{"compound": "Nd2ZnAl", "space_group": "Fm-3m", "method": "r²SCAN", "remark": "4f moments left out", "net moment [μB per atom]": 0.0}
{"compound": "SrNiSn2Sb", "space_group": "I4mm", "method": "r²SCAN", "net moment [μB per atom]": 0.0}